[r2SCAN shifted to the HSE06 gap] CdSO4 in Cmcm, orthorhombic: n_∞ = 1.66, optical permittivity ε_opt = 2.77, RI at 589 nm = 1.68, double refraction at long wavelengths = 0.029, birefringence at a wavelength of 589 nm = 0.029, ν_d = 69
[r2SCAN shifted to the HSE06 gap] Na4Cr3NpS8 in R-3m: n_∞ = 2.75, optical permittivity ε_opt = 7.59, double refraction at long wavelengths = 0.595, birefringence at a wavelength of 589 nm = 0.966, direct absorption onset at α = 1 μm⁻¹ = 1.25 eV
[r2SCAN+rVV10 shifted to the HSE06 gap] C12H12N2O5 in P-1, triclinic: n_∞ = 1.78, optical permittivity ε_opt = 3.19, RI at 589 nm = 1.85, double refraction at long wavelengths = 0.458, birefringence at a wavelength of 589 nm = 0.570, ν_d = 13
[r2SCAN+rVV10 shifted to the HSE06 gap] C10H12N2O3S in P-1, triclinic: n_∞ = 1.87, optical permittivity ε_opt = 3.51, RI at 589 nm = 2.02, double refraction at long wavelengths = 0.659, birefringence at a wavelength of 589 nm = 0.953, direct absorption onset at α = 1 μm⁻¹ = 2.84 eV
[r2SCAN shifted to the HSE06 gap] YRuO4 in P21/c: n_∞ = 2.74, optical permittivity ε_opt = 7.48, RI at 589 nm = 3.39, double refraction at long wavelengths = 0.206, birefringence at a wavelength of 589 nm = 0.432, direct absorption onset at α = 1 μm⁻¹ = 1.97 eV
[r2SCAN shifted to the HSE06 gap] TiBaF6 in Fm-3m, cubic: n_∞ = 1.40, optical permittivity ε_opt = 1.97, RI at 589 nm = 1.42, ν_d = 54, direct absorption onset at α = 1 μm⁻¹ = 7.35 eV, theoretical absorption threshold measured from the band-gap energy = 0.14 eV
[r2SCAN shifted to the HSE06 gap] RhPmTe in F-43m, cubic (remark: 4f levels left out): n_∞ = 3.73, optical permittivity ε_opt = 13.9, RI at 589 nm = 4.31, direct absorption onset at α = 1 μm⁻¹ = 1.25 eV, theoretical absorption threshold measured from the band-gap energy = 0.06 eV, direct absorption onset at α = 10 μm⁻¹ = 1.63 eV
[r2SCAN+rVV10 shifted to the HSE06 gap] USr2K3Se6 in C2/m, monoclinic: n_∞ = 2.19, optical permittivity ε_opt = 4.79, RI at 589 nm = 2.36, double refraction at long wavelengths = 0.075, birefringence at a wavelength of 589 nm = 0.114, direct absorption onset at α = 1 μm⁻¹ = 2.61 eV
[r2SCAN+rVV10 shifted to the HSE06 gap] C6H5N3OS in P21: n_∞ = 1.94, optical permittivity ε_opt = 3.77, RI at 589 nm = 2.05, double refraction at long wavelengths = 0.489, birefringence at a wavelength of 589 nm = 0.620, ν_d = 10
[r2SCAN shifted to the HSE06 gap] ScCuKF6 in C2, monoclinic: n_∞ = 1.40, optical permittivity ε_opt = 1.95, RI at 589 nm = 1.40, double refraction at long wavelengths = 0.041, birefringence at a wavelength of 589 nm = 0.043, ν_d = 94
[r2SCAN shifted to the HSE06 gap] Ba3In2NpO9 in P-3m1: n_∞ = 2.09, optical permittivity ε_opt = 4.37, RI at 589 nm = 2.16, double refraction at long wavelengths = 0.025, birefringence at a wavelength of 589 nm = 0.031, ν_d = 20
[r2SCAN+rVV10 shifted to the HSE06 gap] Pb2InNpCl8 in P2/m: n_∞ = 1.93, optical permittivity ε_opt = 3.72, RI at 589 nm = 1.99, double refraction at long wavelengths = 0.064, birefringence at a wavelength of 589 nm = 0.073, ν_d = 20
[r2SCAN+rVV10 shifted to the HSE06 gap] Sr3Na2Cl8 in C2/m, monoclinic: n_∞ = 1.59, optical permittivity ε_opt = 2.53, RI at 589 nm = 1.61, double refraction at long wavelengths = 0.019, birefringence at a wavelength of 589 nm = 0.020, ν_d = 47
[r2SCAN shifted to the HSE06 gap] MoAgTlO4 in P21/m, monoclinic: n_∞ = 2.06, optical permittivity ε_opt = 4.25, RI at 589 nm = 2.14, double refraction at long wavelengths = 0.102, birefringence at a wavelength of 589 nm = 0.116, ν_d = 19
[r2SCAN+rVV10 shifted to the HSE06 gap] Sn5O6 in P21/c, monoclinic: n_∞ = 2.42, optical permittivity ε_opt = 5.84, RI at 589 nm = 2.66, double refraction at long wavelengths = 0.136, birefringence at a wavelength of 589 nm = 0.269, direct absorption onset at α = 1 μm⁻¹ = 2.37 eV
[r2SCAN+rVV10 shifted to the HSE06 gap] 1T-HfS2: n_∞ = 2.75, optical permittivity ε_opt = 7.59, RI at 589 nm = 3.07, double refraction at long wavelengths = 0.363, birefringence at a wavelength of 589 nm = 0.489, direct absorption onset at α = 1 μm⁻¹ = 2.78 eV; vs experiment: refractive index = 2.49, electronic permittivity = 6.2 (in the basal plane, infrared reflectivity)
[r2SCAN+rVV10 shifted to the HSE06 gap] Sr4AsPCl2 in P2/m: n_∞ = 2.28, optical permittivity ε_opt = 5.19, RI at 589 nm = 2.62, double refraction at long wavelengths = 0.019, birefringence at a wavelength of 589 nm = 0.173, direct absorption onset at α = 1 μm⁻¹ = 2.22 eV
[r2SCAN shifted to the HSE06 gap] EuNH11B2 in Pnma, orthorhombic: n_∞ = 1.66, optical permittivity ε_opt = 2.77, RI at 589 nm = 1.69, double refraction at long wavelengths = 0.007, birefringence at a wavelength of 589 nm = 0.011, ν_d = 27
[r2SCAN+U shifted to the HSE06 gap] Sr5Fe4WO15 in C2/m: n_∞ = 3.25, optical permittivity ε_opt = 10.5, RI at 589 nm = 1.85, double refraction at long wavelengths = 0.780, birefringence at a wavelength of 589 nm = 0.363, direct absorption onset at α = 1 μm⁻¹ = 0.74 eV
[r2SCAN+U shifted to the HSE06 gap] Mn2FeWO6 in P1: n_∞ = 2.32, optical permittivity ε_opt = 5.38, RI at 589 nm = 2.55, double refraction at long wavelengths = 0.089, birefringence at a wavelength of 589 nm = 0.212, direct absorption onset at α = 1 μm⁻¹ = 2.30 eV
[r2SCAN shifted to the HSE06 gap+SOC] Zn2PbCaF8 in I-4, tetragonal: n_∞ = 1.60, optical permittivity ε_opt = 2.55, RI at 589 nm = 1.62, double refraction at long wavelengths = 0.005, birefringence at a wavelength of 589 nm = 0.005, ν_d = 48
[r2SCAN+U+rVV10 shifted to the HSE06 gap] CdI2-type VI2 in P-3m1, trigonal: n_∞ = 2.15, optical permittivity ε_opt = 4.60, RI at 589 nm = 2.22, double refraction at long wavelengths = 0.077, birefringence at a wavelength of 589 nm = 0.092, ν_d = 21
[r2SCAN shifted to the HSE06 gap+SOC] UK2O3S in Immm, orthorhombic: n_∞ = 1.93, optical permittivity ε_opt = 3.71, RI at 589 nm = 2.03, double refraction at long wavelengths = 0.185, birefringence at a wavelength of 589 nm = 0.319, ν_d = 8.4
[r2SCAN shifted to the HSE06 gap] BiZn2O6P in Pnma, orthorhombic: n_∞ = 1.91, optical permittivity ε_opt = 3.65, RI at 589 nm = 1.95, double refraction at long wavelengths = 0.064, birefringence at a wavelength of 589 nm = 0.073, ν_d = 39
[r2SCAN+rVV10 shifted to the HSE06 gap] LiTlTe2 in I-42d: n_∞ = 2.95, optical permittivity ε_opt = 8.71, RI at 589 nm = 4.19, double refraction at long wavelengths = 0.015, birefringence at a wavelength of 589 nm = 0.252, direct absorption onset at α = 1 μm⁻¹ = 1.47 eV
[r2SCAN+rVV10 shifted to the HSE06 gap] C20H17N3 in P21, monoclinic: n_∞ = 1.98, optical permittivity ε_opt = 3.93, RI at 589 nm = 2.33, double refraction at long wavelengths = 0.583, birefringence at a wavelength of 589 nm = 1.273, direct absorption onset at α = 1 μm⁻¹ = 2.28 eV
[r2SCAN+rVV10 shifted to the HSE06 gap] PdBaSe2 in Cmcm, orthorhombic: n_∞ = 2.82, optical permittivity ε_opt = 7.94, RI at 589 nm = 3.33, double refraction at long wavelengths = 0.465, birefringence at a wavelength of 589 nm = 1.180, direct absorption onset at α = 1 μm⁻¹ = 1.56 eV
[r2SCAN+U+rVV10 shifted to the HSE06 gap] molysite (FeCl3) in R-3: n_∞ = 2.08, optical permittivity ε_opt = 4.32, RI at 589 nm = 2.24, double refraction at long wavelengths = 0.093, birefringence at a wavelength of 589 nm = 0.145, ν_d = 7.1
[r2SCAN+rVV10 shifted to the HSE06 gap] C20H18OS in P21, monoclinic: n_∞ = 1.84, optical permittivity ε_opt = 3.39, RI at 589 nm = 1.92, double refraction at long wavelengths = 0.172, birefringence at a wavelength of 589 nm = 0.244, ν_d = 13
[r2SCAN+rVV10 shifted to the HSE06 gap] PmTlGeBr6 in P312, trigonal: n_∞ = 2.07, optical permittivity ε_opt = 4.29, RI at 589 nm = 2.16, double refraction at long wavelengths = 0.033, birefringence at a wavelength of 589 nm = 0.043, ν_d = 15
[r2SCAN+rVV10 shifted to the HSE06 gap] La4MnSe7 in Cm: n_∞ = 2.66, optical permittivity ε_opt = 7.09, RI at 589 nm = 2.92, double refraction at long wavelengths = 0.065, birefringence at a wavelength of 589 nm = 0.097, direct absorption onset at α = 1 μm⁻¹ = 2.21 eV
[r2SCAN+rVV10 shifted to the HSE06 gap] Ag2TlCsI4 in I222, orthorhombic: n_∞ = 2.13, optical permittivity ε_opt = 4.52, RI at 589 nm = 2.24, double refraction at long wavelengths = 0.139, birefringence at a wavelength of 589 nm = 0.156, ν_d = 13